| Crystal | Space group | Functional | Remark | Result |
|---|---|---|---|---|
| RaNi₂(AsO₄)₂ | R3̄ | r2SCAN+U | - | total magnetic moment per formula unit 0.00 μB |
| Ag2CoAu9 | C2/m | mBEEF | another spin order may be lower | M_tot per f.u. 2.13 Bohr magnetons |